## BaAl4S7 [Pmn21], F on S's site, site 2a at 0 0.86 0.52
r²SCAN with HSE06 band edges results
(1+/1−) thermodynamic transition level above the valence band edge: 3.14 eV
(1+/1−) thermodynamic transition level below the conduction band edge: 1.01 eV

## Ca₂PbSb₂ [Immm, #71]
DFT-PBEsol results
Debye temperature from elastic constants: 212.3 K

## ZnPtF₆ [R3̄, #148], F vacancy defect
r²SCAN with HSE06 band edges results
ZPL position for electron capture by a center of charge +1: 3.17 eV
lattice relaxation energy for electron capture by the +1 charge state: 0.95 eV
mean phonon energy ħω for electron capture at q = +1: 71 meV
lower-bound Huang-Rhys factor for capture of an electron by the defect with charge +1: 13.2
classical ΔEb for nonradiative electron capture at charge +1: 1.30 eV
photoluminescence peak energy for radiative recombination of a conduction-band electron with the defect in charge state +1: 2.22 eV

## KAuO2 [Pmmm], at 300 K
DFT-r2SCAN results
frequency at 50% cumulative lattice thermal conductivity: 96 cm⁻¹
frequency at 90% cumulative lattice thermal conductivity: 241 cm⁻¹

## hexagonal PtSn (101̄1) on rhombohedral RbLuS₂ (0001)
r²SCAN+rVV10 results
minimum interfacial distance: 3.48 Å
dipole potential step across the interface: 3.20 eV

## Sr₂Ga₂Bi [Cmmm, #65], +2% biaxial strain in the (001) plane
DFT-PBEsol results
density of states within about 0.2 eV of the Fermi energy: 0.623 states/eV per atom
elastic strain energy: 4.664 meV atom⁻¹
avg. in-plane stress (+ = tension): 0.954 GPa

## Mo₅As₄ [I4/m, #87]
DFT-r2SCAN results
root-mean-square displacement of molybdenum along the c axis at 298 K: 0.064 Å
rms displacement of Mo perpendicular to c at 298 K: 0.056 Å
root-mean-square displacement of arsenic along the c axis at 298 K: 0.062 Å
rms displacement of As perpendicular to c at 298 K: 0.064 Å

## cubic Laves phase PrPt₂
r²SCAN+SOC results
remark: The undoped crystal's own electrons and holes change the coefficient by 10 μV/K or more up to 10²¹ per cm³ at 300 K, up to 10²¹ at 600 K and up to 10²¹ at 900 K, and the second set's often at heavier doping and lower temperature too. Those values hang on the overlap, and on giving electrons and holes the same relaxation time
intrinsic σ/τ at 300 K: 190 ×10¹⁸ per Ω m s
intrinsic σ/τ at 600 K: 190 ×10¹⁸ per Ω m s
intrinsic σ/τ at 900 K: 190 ×10¹⁸ per Ω m s